First-principles data

With r2SCAN, we obtain for tetragonal Co3Ti2Y (space group P4/mmm) an electric field gradient (EFG) Vzz at yttrium nuclei of -10.3 ×10²¹ V/m², an EFG asymmetry parameter η at the Y site of 0.00, an electric field gradient (EFG) Vzz at titanium nuclei of 1.18 ×10²¹ V/m², an EFG asymmetry parameter η at the Ti site of 0.00, a Ti quadrupolar coupling constant CQ (absolute value) of 7.03 MHz and a max. NQR freq. (Ti) of 1.51 MHz.
With r2SCAN, we obtain for tetragonal Ir9NiTi2 (space group P4/mmm) an electric field gradient (EFG) Vzz at titanium nuclei of -0.54 ×10²¹ V/m², an EFG asymmetry parameter η at the Ti site of 0.00, a Ti quadrupolar coupling constant CQ (absolute value) of 3.21 MHz, a max. NQR freq. (Ti) of 0.689 MHz, an electric field gradient (EFG) Vzz at nickel nuclei of -2.30 ×10²¹ V/m² and an EFG asymmetry parameter η at the Ni site of 0.00.
Calculations on rhombohedral Zn12Ag5Ca2 (space group R-3m) with r2SCAN yield an electric field gradient (EFG) Vzz at calcium nuclei of 0.27 ×10²¹ V/m², an EFG asymmetry parameter η at the Ca site of 0.00, a Ca quadrupolar coupling constant CQ (absolute value) of 0.266 MHz and a max. NQR freq. (Ca) of 0.057 MHz.
With r2SCAN+U, we obtain for orthorhombic NiFeO5P (space group Pnma) an electric field gradient (EFG) Vzz at phosphorus nuclei of -1.04 ×10²¹ V/m² and an EFG asymmetry parameter η at the P site of 0.31.
With r2SCAN+rVV10, we obtain for C12H2Cl2N8O14 (space group P21/c) an electric field gradient (EFG) Vzz at hydrogen nuclei of 2.64 ×10²¹ V/m², an EFG asymmetry parameter η at the H site of 0.18, a H quadrupolar coupling constant CQ (absolute value) of 0.183 MHz, a max. NQR freq. (H) of 0.145 MHz, an electric field gradient (EFG) Vzz at chlorine nuclei of 39.2 ×10²¹ V/m² and an EFG asymmetry parameter η at the Cl site of 0.22.
Calculations on hexagonal Cu4Y3Ge2 (space group P-62m) with r2SCAN yield an electric field gradient (EFG) Vzz at yttrium nuclei of 4.18 ×10²¹ V/m², an EFG asymmetry parameter η at the Y site of 0.72, an electric field gradient (EFG) Vzz at germanium nuclei of -10.8 ×10²¹ V/m², an EFG asymmetry parameter η at the Ge site of 0.00, a Ge quadrupolar coupling constant CQ (absolute value) of 51.1 MHz and a max. NQR freq. (Ge) of 8.51 MHz.
With r2SCAN, we obtain for tetragonal In5RhY (space group P4/mmm) an electric field gradient (EFG) Vzz at yttrium nuclei of -0.91 ×10²¹ V/m², an EFG asymmetry parameter η at the Y site of 0.00 and an electric field gradient (EFG) Vzz at rhodium nuclei of -0.01 ×10²¹ V/m².
With r2SCAN+U, we obtain for pyrochlore V2Lu2O7 an electric field gradient (EFG) Vzz at lutetium nuclei of -30.3 ×10²¹ V/m², an EFG asymmetry parameter η at the Lu site of 0.00, a Lu quadrupolar coupling constant CQ (absolute value) of 2558 MHz, a max. NQR freq. (Lu) of 548 MHz, an electric field gradient (EFG) Vzz at vanadium nuclei of -6.60 ×10²¹ V/m² and an EFG asymmetry parameter η at the V site of 0.00.